Simulation summary

1. intermetallic TiMo4 (space group R-3m): r²SCAN density 9.187 g/cm³, mean distance to the nearest neighbour 2.700 Å, lattice constant a 4.442 Å, lattice constant c 13.70 Å, mean distance from the Ti site to its 8 nearest neighbours 2.748 Å
2. lutetium uranium oxide LuUO4 (space group P4/mmm): r²SCAN volume 12.3 Å³ per atom
3. B2 CoAl (space group Pm-3m), (110) surface, ending in CoAl over CoAl: r²SCAN tensile surface stress averaged over directions 2.0 N/m
4. antiperovskite GaNi3C: HSE06 formation energy -0.11 eV per atom
5. amorphous Al40Y21Si20Hf19 oxynitride with 14% N: r2SCAN with HSE06's shift (remark: a learned potential made the glass) computed Tauc gap 4.771 eV, refractive index at 633 nm 1.879
6. intermetallic LiNiSn (space group P63/mmc): r²SCAN shear modulus 36 GPa, Young's modulus 96 GPa
7. barium lead oxide Ba2PbO3 (space group P-1), at 300 K: r²SCAN median free path (heat carriers) 22 nm, median speed (heat carriers) 1.6 km/s, median lifetime (heat carriers) 12 ps
8. Heusler AlTaCo2, double counting: fixed, bands: pbesol, kelvin: 600: PBEsol+DMFT at 600 K with a fixed double counting, paramagnetic paramagnet's gap by DMFT 0.0 eV, mass enhancement by DMFT 1.90, electronic heat capacity coefficient γ by DMFT, per formula unit 19.8 mJ/(mol K²), paramagnet's largest lasting local moment along one axis by DMFT 0.50 μB, largest instantaneous local moment along one axis by DMFT 1.45 μB
9. In4N2PSb (space group P1): SOGGA computed band gap 0.00 eV
10. BaGeO3 (space group P212121), (001) surface, ending in O over Ba, from the bulk band edges: HSE06 surface electron affinity 1.09 eV
11. Ruddlesden-Popper ZrBa2S4, zirconium-site niobium: r2SCAN+rVV10 with HSE06 band edges (remark: further charges may be stable; The perfect crystal gains by a distortion that a defect or a carrier set off in another calculation, so it is probably unstable at 0 K, and these numbers are for the undistorted form) zero phonon line (hole capture at charge 0) 0.98 eV, relaxation energy (hole capture at charge 0) 0.31 eV, mean phonon energy (hole capture at charge 0) 31 meV, lower bound on the Huang Rhys factor (hole capture at charge 0) 10.3, classical barrier to nonradiative capture (hole capture at charge 0) 0.35 eV, emission peak if radiative (hole capture at charge 0) 0.67 eV
12. potassium magnesium titanium bromide KMgTiBr6 (space group Cc): HSE06 sizes of the largest moments within atomic spheres (Ti) 0.87 μB
13. C7H8IN (space group P212121): r2SCAN+rVV10 mean Bader charge (C) 0.00 e, mean Bader charge (H) 0.14 e, mean Bader charge (N) -1.23 e, mean Bader charge (I) 0.08 e
14. Ca2MnGaO5 (space group Ima2), (110) surface, ending in Mn over CaO: r²SCAN work function 2.95 eV
15. hafnium titanium iodide HfTiI6 (space group C2/m): r2SCAN+U+rVV10 elastic constant (C11) 22.7 GPa, elastic constant (C12) 5.4 GPa, elastic constant (C13) 3.8 GPa, elastic constant (C22) 22.7 GPa, elastic constant (C23) 3.4 GPa, elastic constant (C33) 46.2 GPa
16. thallium promethium samarium sulfide Tl3PmSm2S6 (space group C2/m): HSE06 (remark: 4f levels left out) computed least direct gap 2.71 eV, computed band gap with spin-orbit coupling 2.17 eV, computed least direct gap with spin-orbit coupling 2.53 eV
17. CaTiS3O12 (space group R3c), n-type conduction: r2SCAN with spin–orbit coupling (remark: The electrons are so heavy that they may hop rather than move in bands, which the calculation assumes) Seebeck coefficient at 300 K (doping 1e+18 per cm³) -747 μV/K, Seebeck coefficient at 300 K (doping 1e+19 per cm³) -549 μV/K, Seebeck coefficient at 300 K (doping 1e+20 per cm³) -350 μV/K, Seebeck coefficient at 300 K (doping 1e+21 per cm³) -146 μV/K
18. potassium manganese chromium chloride K2MnCrCl6 (space group I4/m): HSE06 sizes of the largest moments within atomic spheres (Mn) 4.46 μB, sizes of the largest moments within atomic spheres (Cr) 3.47 μB
19. chalcopyrite CdSiAs2 (space group I-42d): r²SCAN band gap's slope at 300 K (by thermal expansion) -0.23 meV/K, band gap's zero point shift (by thermal expansion) -36 meV, band gap's shift at 300 K (by thermal expansion) -82 meV
20. hafnium tantalum nitride HfTa2N5 (space group Cmcm): r²SCAN density 9.53 g/cm³, energy above competing phases 176 meV/atom, cohesive energy 7.00 eV/atom, states at Fermi level 0.40 per eV per atom
21. cesium erbium neptunium selenide Cs2Er2NpSe6 (space group C2/m): r2SCAN+rVV10 net moment without 4f moments 0.00 μB per formula unit
22. EuMnPO (space group Pmc21): r²SCAN nearest neighbours (Mn–O) 1.98 Å, nearest neighbours (Eu–O) 2.36 Å, nearest neighbours (Mn–P) 2.41 Å
23. magnesium cadmium cobalt oxide Mg2CdCo2O5 (space group P1): PBE+U formation energy -1.95 eV per atom
24. tungsten cobalt boride W2CoB2 (space group Immm): r²SCAN elastic constant (C44) 231 GPa, elastic constant (C55) 262 GPa, elastic constant (C66) 262 GPa
25. tin disulfide (space group Fdd2): HSE06+D3 net magnetic moment 0.00 μB per atom
26. TbSCl (space group P4/nmm): SevenNet-0 (machine-learned potential) lowest optical phonon at the zone centre (negative if imaginary) 54.12 cm⁻¹
27. gallium tin selenide Ga4SnSe7 (space group Pmn21): r2SCAN+rVV10 field gradient Vzz (Sn) -14.4 ×10²¹ V/m², field gradient's asymmetry (Sn) 0.69
28. sodium bismuth tin bromide Na2BiSnBr8 (space group P2/m): r2SCAN+rVV10 nearest neighbours (Sn–Br) 2.72 Å, nearest neighbours (Bi–Br) 2.82 Å, nearest neighbours (Na–Br) 2.84 Å
29. Nb3Sb2Te5 (space group I-43m), tellurium-site nitrogen, site 12d at 0.25 0.5 0: HSE06 transition level above valence band (0/-1) 0.84 eV, transition level below conduction band (0/-1) 0.40 eV
30. ScGe2(010) (Cmcm)/MgTe(11-20) (P63mc) stack: r2SCAN+rVV10 with HSE06 band edges (remark: this method failed a lab check: a barrier's change between two metals on one substrate) electron barrier 1.41 eV, hole barrier 1.70 eV
31. intermetallic W3Ta (space group Pmm2): r²SCAN computed band gap 0.00 eV
32. magnesium cadmium oxide MgCdO2 (space group R-3m): HSEsol computed band gap 3.02 eV